YSc3B4O12 [P-1] | DFT-r2SCAN | ion-clamped dielectric constant: 3.51 | ionic dielectric constant: 10.2 | n: 1.87 | birefringence Δn: 0.085 | sub-gap reflectivity R: 0.093 | electronic polarizability αe: 22.8 Å³ per formula unit
double perovskite Ti2FeCaO6 | DFT-HSE06 | ion-clamped dielectric constant: 5.57 | n: 2.36 | birefringence Δn: 0.026 | sub-gap reflectivity R: 0.164 | electronic polarizability αe: 15.3 Å³ per formula unit
SrMoO4 [P21/c] | DFT-HSE06 | ion-clamped dielectric constant: 3.12 | n: 1.77 | birefringence Δn: 0.056 | sub-gap reflectivity R: 0.077 | electronic polarizability αe: 9.23 Å³ per formula unit [experiment: SrMoO4 (I41/a): refractive index = 1.91 (at 589 nm)]
vacancy-ordered double perovskite Cs2SnCl6 [Fm-3m] | r²SCAN and r²SCAN+rVV10 | ion-clamped dielectric constant: 2.86 | ionic dielectric constant: 2.16 | n: 1.69 | birefringence Δn: 0.000 | sub-gap reflectivity R: 0.066 | electronic polarizability αe: 24.9 Å³ per formula unit [experiment: refractive index = 1.672 (cubic, at 589 nm)]
cubic lead magnesium tungstate | DFT-r2SCAN | ion-clamped dielectric constant: 5.94 | minimum optical phonon frequency at q = 0: -126 1/cm | highest Γ-point phonon frequency including LO–TO splitting: 849 1/cm
V2Mg2SrO8 [I41cd] | DFT-HSE06 | ion-clamped dielectric constant: 3.43 | n: 1.85 | birefringence Δn: 0.036 | sub-gap reflectivity R: 0.089 | electronic polarizability αe: 16.9 Å³ per formula unit
NiLa4LiO8 [Cmmm] | DFT-HSE06 | ion-clamped dielectric constant: 4.70 | n: 2.17 | birefringence Δn: 0.079 | sub-gap reflectivity R: 0.136 | electronic polarizability αe: 24.0 Å³ per formula unit
InBS2 [R-3m] | DFT-HSE06 | ion-clamped dielectric constant: 7.47 | n: 2.73 | birefringence Δn: 0.221 | sub-gap reflectivity R: 0.215 | electronic polarizability αe: 13.6 Å³ per formula unit
Bi2TeO6 [P21/c] | DFT-HSE06 | ion-clamped dielectric constant: 3.99 | n: 2.00 | birefringence Δn: 0.114 | sub-gap reflectivity R: 0.111 | electronic polarizability αe: 17.4 Å³ per formula unit
Bi4GeS7 [P-3m1] | DFT-HSE06 | ion-clamped dielectric constant: 12.4 | n: 3.52 | birefringence Δn: 0.885 | sub-gap reflectivity R: 0.311 | electronic polarizability αe: 56.8 Å³ per formula unit
MgSr3SiN4 [Pnna] | DFT-HSE06 | ion-clamped dielectric constant: 4.82 | n: 2.20 | birefringence Δn: 0.031 | sub-gap reflectivity R: 0.140 | electronic polarizability αe: 19.1 Å³ per formula unit
Mn2F7 [C2/c] | r²SCAN+U+rVV10 shifted to the HSE06 gap | ion-clamped dielectric constant: 14.0 | long-wavelength Δn: 4.206 | birefringence (λ = 589 nm): 1.814 | optical absorption edge at 1 μm⁻¹ (direct transitions only): 0.57 eV
chromium arsenate [Cmmm] | DFT-HSE06 | ion-clamped dielectric constant: 4.58 | n: 2.14 | birefringence Δn: 0.190 | sub-gap reflectivity R: 0.132 | electronic polarizability αe: 7.42 Å³ per formula unit
Bi3NaS5 [C2/m] | DFT-r2SCAN | ion-clamped dielectric constant: 10.01
TiCaF5 [C2/c] | DFT-HSE06 | ion-clamped dielectric constant: 2.09 | n: 1.44 | birefringence Δn: 0.025 | sub-gap reflectivity R: 0.033 | electronic polarizability αe: 6.64 Å³ per formula unit
AuEu3O6 [P-1] | DFT-HSE06 | ion-clamped dielectric constant: 4.57 | n: 2.14 | birefringence Δn: 0.268 | sub-gap reflectivity R: 0.132 | electronic polarizability αe: 18.5 Å³ per formula unit